DFT results

hcp gold was studied in PBE, where its unit cell volume equals 36.84 Å³ and its number of atoms in the cell equals 2.